{"compound": "NiNb3", "space_group": "Cmmm, No. 65", "method": "DFT (r2SCAN)", "intensity reflection coefficient at 450 nm [%]": 54, "intensity reflection coefficient at 550 nm [%]": 63, "intensity reflection coefficient at 633 nm [%]": 70, "intensity reflection coefficient at 650 nm [%]": 71}
{"compound": "AgIrLa2Ge4", "space_group": "Amm2, No. 38", "method": "DFT (r2SCAN)", "intensity reflection coefficient at 450 nm [%]": 46, "intensity reflection coefficient at 550 nm [%]": 47, "intensity reflection coefficient at 633 nm [%]": 50, "intensity reflection coefficient at 650 nm [%]": 50}